DFT results

Crystal  Space group  System  Functional  Remark  Result
Tl₄GeS₄  Cc  -  r2SCAN meta-GGA  -  bulk modulus 17 GPa
K2NiF4-type calcium orthogermanate  I4/mmm  Li(Ca) center  HSE06 hybrid DFT  further charges may be stable  (−/+) defect level above the top of the valence band 0.68 eV; (−/+) defect level below the bottom of the conduction band 4.40 eV
Mg₂VO₃  Immm  -  r²SCAN+U+rVV10  -  max. atomic moment 2.17 μ_B; magnetization 0.00 T; energetic preference for ferromagnetism over the lowest-lying alternative ordering -180 meV per magnetic atom
Mg₂ScMoO₆  C2/m  -  PBEsol+DMFT  -  largest long-lived d-shell local moment in the paramagnetic state 0.864 μ_B; maximum equal-time d-shell moment 1.635 μ_B
LaCoAl₄  Pmma  (001) surface, top layer La, then 2 Al  r2SCAN meta-GGA  -  E_vac − E_F 3.0 eV
Zr₃Nb₂N₅  C2/m  (100) surface, film 4.6 angstroms in thickness  r2SCAN meta-GGA  -  surface energy 2.6 J m-2
LaNiZn₂Ga  Imm2  -  r2SCAN meta-GGA  -  mean atomic volume 18 Å^3/atom
YMgNi₄Sn₂  R-3m  -  r2SCAN meta-GGA  -  shortest Mg–Ni distance 2.45 Å; shortest Ni–Sn distance 2.56 Å; shortest Y–Ni distance 2.92 Å
Hf₂Fe₃Ir  R-3m  -  r2SCAN meta-GGA  -  C11 301 GPa; C12 113 GPa; C13 113 GPa; C33 340 GPa; C44 96.8 GPa; C14 23.2 GPa
β-BaB₂O₄(11-20)/InSe(0001) (P6₃/mmc) junction  -  -  r²SCAN+rVV10 with HSE06 band edges  -  valence band lineup (BaB₂O₄ measured from InSe) -1.07 eV; conduction band lineup (BaB₂O₄ measured from InSe) 4.53 eV
Sr3Si2As4  C2/c  Sn on As's site, site 8f at 0.25 0.2 0.28  r²SCAN+rVV10 with HSE06 band edges  -  FWHM at 300 K of the luminescence from hole capture by a centre of charge -1 0.25 eV
KHSO₃  P-1  -  B3LYP  -  calculated band-gap energy 6.8 eV
SrCaZnAs₂  Cmc2₁  -  r²SCAN+D4  -  mean atomic volume 25 Å^3/atom
TlMnAs₃S₆  P31c  (11-20) surface, top layer S, then As (out of AsS) and S, from the bulk band edges  HSE06 hybrid DFT  -  E_vac − E_VBM 6.7 eV
La₂Y₃Au₄  P2₁/c  -  r2SCAN meta-GGA  -  density of states at the Fermi level 1.01 per eV per atom
YCr₄C₄  I4/m  (100) surface  r2SCAN meta-GGA  on (100), N next to Y, H to C and Y  activation barrier E_a for NH₃(ads) dissociation calculated with the r2SCAN functional 0.57 eV; E_TS(NH₃ dissociation, r²SCAN) -0.54 eV
CaBi2Cu2O4Se2  I4/mmm  -  r²SCAN+rVV10  -  density of states at the Fermi level 0.46 per eV per atom
AuRh₂S₄  Fd-3m  -  r2SCAN meta-GGA  -  shear elastic modulus 21.5 GPa; modulus of elasticity 60.8 GPa; ν 0.42; mass density 6.98 g/cm3; hydrostatic bulk modulus 121 GPa; elastic anisotropy index Aᵁ 0.02
V(OH)F  P2₁2₁2₁  -  r²SCAN+U shifted to the HSE06 gap  -  direct optical absorption onset E_onset at 1 μm⁻¹ 4.51 eV; calculated onset energy in excess of the band gap E_g 1.08 eV; direct optical absorption onset E_onset at 10 μm⁻¹ 5.19 eV; coefficient of direct absorption for 589 nm light 0.00 per μm; ideal solar conversion efficiency of a 0.5 micron thick PV cell without phonon-assisted absorption 0.1 %
CGe₃  P-4m2  -  r2SCAN meta-GGA  -  mass density 5.640 g/cm3; average nearest-neighbor distance ⟨d_NN⟩ 2.166 Å; cell length a 3.604 Å; c-axis lattice parameter 5.213 Å; average distance from the C site to its 4 nearest neighbors 2.102 Å
m-hafnium oxide  -  S(O)-Y(Hf) pair  PBE0  a level of S_O–Y_Hf may be missing  binding energy of the complex (positive means attraction) for S(O)⁴⁺ + Y(Hf)⁻ ⇌ (S(O)–Y(Hf))³⁺ 1.20 eV; binding energy of the complex (positive means attraction) for S(O)²⁺ + Y(Hf)⁻ ⇌ (S(O)–Y(Hf))⁺ 0.75 eV; binding energy of the complex (positive means attraction) for S(O)⁰ + Y(Hf)⁻ ⇌ (S(O)–Y(Hf))⁻ 0.23 eV
HfSiO₄(101) (zircon type) covered by Rh(111)  -  -  r²SCAN+rVV10  this method failed a lab check: a work of adhesion's change between two substrates  interfacial work of separation 1.39 J m-2; work of adhesion W_ad (at most 2γ_metal) 1.39 J m-2; contact angle 119 deg
AgCoPO₄  I-4  -  r²SCAN+U  -  heat of formation -1.7 eV/atom
MAX-phase Ti₂GaN  -  neutral V(Ti) center, under titanium-rich conditions  r2SCAN meta-GGA  -  energy of formation 3.3 eV
PbMgCdO₄  Imma  -  r2SCAN meta-GGA  -  electric field gradient (EFG) V_zz at lead nuclei -22.8 ×10²¹ V/m²; η_Q(Pb) 0.56; electric field gradient (EFG) V_zz at magnesium nuclei -0.59 ×10²¹ V/m²; η_Q(Mg) 0.53; magnitude of the Mg quadrupole coupling constant 2.82 MHz; highest pure quadrupole resonance frequency of magnesium 0.805 MHz
SrCaO₂  P4/mmm  (110) surface  r2SCAN meta-GGA  -  E_vac − E_VBM 3.8 eV
Dy₂NiSn₆  Cmmm  (131) surface, nonmagnetic calculation  r2SCAN meta-GGA  -  E_vac − E_F 4.0 eV
Mn₅SnO₈  C2  -  r²SCAN+U  -  electron effective mass 0.41 m_e
HfNbGa₆  P4/mmm  -  r2SCAN meta-GGA  -  shear elastic modulus 94.6 GPa; modulus of elasticity 227 GPa; ν 0.20; mass density 8.84 g/cm3; hydrostatic bulk modulus 125 GPa; elastic anisotropy index Aᵁ 0.22
C₂₄H₂₀CdN₁₀O₆  P-1  -  r²SCAN+rVV10  -  electric field gradient (EFG) V_zz at cadmium nuclei -6.23 ×10²¹ V/m²; η_Q(Cd) 0.75
NiCr2GeO6  R3  -  r²SCAN+U  -  ΔE_hull 25 meV atom⁻¹; mass density 5.68 g/cm3
VCr5Ge2  P-4m2  -  r2SCAN meta-GGA  -  magnitude of the Ge quadrupole coupling constant 3.85 MHz; highest pure quadrupole resonance frequency of germanium 0.623 MHz